r2SCAN predicts that Bi12NiTa3O28 [P1] has a density of 9.22 g/cm^3, a ΔE vs. competing phases of 42 meV/atom and a cohesive energy (E_coh) of 4.76 eV/atom. r2SCAN+rVV10 predicts that amorphous Zr69W21Ta10 oxide (remark: a learned potential made the glass) has a density of 6.050 g/cm^3, a tensile modulus of 102.198 GPa, a mean cation coordination number of 6.152, an average distance between bonded atoms of 2.069 Å and an energy of formation of -3.223 eV/atom. PBEsol predicts that HfZrTi2Sb2 [#107] has a density of 8.51 g/cm^3, a ΔE vs. competing phases of 3 meV/atom and a density of states at the Fermi energy of 0.54 per eV per atom. r2SCAN+U predicts that Cs2BiCu3F11 [#6] has a density of 5.12 g/cm^3 and a ΔE vs. competing phases of 26 meV/atom.